Computed values

With DFT-r2SCAN, we obtain for the Lu3Si5/InAlP2(001) interface a specific interfacial energy of 0.36 J m-2.

Calculations on P substituting for S (site 5 of 7) in W3Mo2S7Se3 (Cm) (1 in 14) with r2SCAN+D3(BJ) yield a substitutional energy of 1.9 eV.

With DFT-r2SCAN, we obtain for AuAl (No. 198) (at the lattice parameters of PdAl) a lowest zone-centre optic mode frequency (negative when imaginary) of 64.73 cm-1.

Calculations on a randomly substituted solid solution of CdSnAs1.5P0.5 (No. 122) with r2SCAN+rVV10 yield a V/N of 27 Å³ per atom.

Calculations on inverse Heusler Fe2CoSi (No. 216) (+1% isotropic strain within the (001) plane) with HSE12s yield a computed bandgap energy of 0.0 eV.

Calculations on CoIr4 (No. 87) with DFT-r2SCAN yield a net spin moment of 0.0 Bohr magnetons per atom.

Calculations on RbTlB2Cl8 (No. 147) with r2SCAN shifted to the HSE06 gap with spin–orbit coupling yield a long-wavelength index of refraction of 1.72, a high-frequency dielectric constant of 2.97, a 589 nm refractive index of 1.75, a long-wavelength birefringence of 0.010, a birefringence (λ = 589 nm) of 0.012 and an Abbe number (νd) of 40.

With DFT-r2SCAN, we obtain for Li6O(PO4)Cl (F-43m) a ratio of bulk to shear moduli (K/G) of 2.25, a compressional wave velocity of 6.80 km s⁻¹, a transverse wave speed cT of 3.59 km s⁻¹, an average elastic wave velocity vm of 4.02 km s⁻¹, a Debye temperature θD of 544 K and a κph,min of 1.6 W/mK.

Calculations on C12H18Cd2Cl4N6Te2 (No. 2) with rVV10 yield a V/N of 13 Å³ per atom.

With r2SCAN with HSE06 band edges, we obtain for a Ge-for-P substitution in triclinic ruthenium tetraphosphide (most favourable growth environment for this defect, position 2i, (x, y, z) = (0.21, 0.7, 0.88)) a formation energy at the VBM for charge state 0 of 1.67 eV and a formation energy at the VBM for charge state -1 of 1.85 eV.

With DFT-r2SCAN, we obtain for Bi2SO6 (No. 64) a CBM effective mass of 0.90 m_0.

With DFT-HSE06, we obtain for Ce3Zr5O16 (No. 21) a computed minimum vertical gap between the valence and conduction bands of 3.55 eV and a computed fundamental gap including spin–orbit effects of 3.39 eV.

With DFT-HSE06, we obtain for F on O's site next to La on Al's site in alpha-Al2O3 (R-3c) a (+2/+1) double donor level above the valence band of 0.49 eV, a (+2/+1) double donor level below the conduction band of 7.62 eV, a (+1/-1) transition level above the valence band of 6.96 eV and a (+1/-1) transition level below the conduction band of 1.15 eV.

With DFT-r2SCAN, we obtain for Sr2ZrGeO6 (No. 225) an n-type DOS effective mass of 2.5 m_0, an effective DOS Nc (T = 300 K) of 1e+20 cm^-3, an energy separation to the next conduction band of 0.00 eV, an effective mass (holes) of 1.9 m_0, a hole DOS effective mass of 5.4 m_0 and a 300 K effective density of valence-band states NV of 3.1e+20 cm^-3.

With DFT-r2SCAN, we obtain for YAu2Zn3 (No. 12) an electric field gradient (EFG) Vzz at yttrium nuclei of 1.92 ×10²¹ V/m² and an Y quadrupolar asymmetry parameter ηQ of 0.77.

Calculations on KV4O10 (No. 63) with r2SCAN+D3 (remark: in its own antiferromagnetic order) yield a net spin moment of 0.0 Bohr magnetons per atom.

With r2SCAN+rVV10, we obtain for Rb3Na3MgBr8 (R-3m) a Rb 4p PDOS per atom integrated over occupied states of 6.0, an occupied Rb 4p band centre relative to the VBM of -9.04 eV, a Br 4p PDOS per atom integrated over occupied states of 5.8 and an occupied Br 4p band centre relative to the VBM of -0.80 eV.

Calculations on palladous sulfate (No. 15) with r2SCAN with spin–orbit coupling (remark: The undoped crystal's own electrons and holes change the coefficient by 10 μV/K or more up to 10¹⁸ per cm³ at 900 K, and the second set's often at heavier doping and lower temperature too. Those values hang on the gap, and on giving electrons and holes the same relaxation time. r2SCAN usually makes a gap too narrow. HSE06 gives these bands a gap of 3.15 eV; The holes are so heavy that they may hop rather than move in bands, which the calculation assumes) yield an undoped electrical conductivity over relaxation time at 900 K of 0.0014 ×10¹⁸ per Ω m s.

With r2SCAN with HSE06 band edges, we obtain for a Sn interstitial in Hf3SnO8 (No. 3) (remark: further charges may be stable) an E_ZPL (hole capture, initial charge +2) of 2.86 eV, a relaxation energy for hole capture in charge state +2 of 1.24 eV, a mean phonon energy ħω for hole capture at q = +2 of 60 meV, a S (Huang–Rhys, lower bound) for h⁺ capture at q = +2 of 20.8, a classical NMP hole-capture barrier (initial charge state +2) of 0.53 eV and an emission maximum assuming radiative hole capture by a center of charge +2 of 1.62 eV.

With DFT-r2SCAN, we obtain for HfZr2B6 (No. 191) a cell length a of 5.467 Å, a cell parameter along the c axis of 3.530 Å, a theoretical density of 7.737 g/cm³ and a mean distance to the closest neighbouring atom of 2.056 Å.

With r2SCAN with HSE06 band edges, we obtain for a Cr-for-Zn substitution in ordered Cd0.25Zn0.75S (No. 215) (remark: further charges may be stable) a number of unpaired electrons (q = +2) of 2, a number of unpaired electrons (q = +1) of 3, a number of unpaired electrons (q = 0) of 4 and a number of unpaired electrons (q = -1) of 5.

With optB88-vdW, we obtain for wurtzite cadmium(II) selenide (uniaxial [1-100] strain of +1.2%) a mh* (harmonic average over directions) of 0.150 m_0, an energy difference ΔE with respect to the unstrained lattice of 0.440 meV per atom and a uniaxial stress (tension positive) of 0.437 GPa. In experiments on unstrained CdSe (P63mc), the hole mass is 0.6 m_e.

With HSE06 with spin–orbit coupling, we obtain for Li3LaBi2 (No. 164) an undoped electrical conductivity over relaxation time at room temperature of 12 ×10¹⁸ per Ω m s, an undoped electrical conductivity over relaxation time at 600 K of 15 ×10¹⁸ per Ω m s and an undoped electrical conductivity over relaxation time at 900 K of 20 ×10¹⁸ per Ω m s.

Calculations on a Ge-for-As substitution in diarsenic triselenide (No. 12) (atomic position 4i: 0.3, 0, 0.86) with r2SCAN+rVV10 with HSE06 band edges yield an E_ZPL (electron capture, initial charge 0) of 0.57 eV, a Franck–Condon shift for electron capture at charge 0 of 0.20 eV, a mean phonon energy ħω for electron capture at q = 0 of 20 meV, a lower-bound Huang-Rhys factor for capture of an electron by the defect with charge 0 of 9.8, a classical barrier for nonradiative electron capture in the 0 charge state of 0.18 eV and a photoluminescence peak energy for radiative recombination of a conduction-band electron with the defect in charge state 0 of 0.37 eV.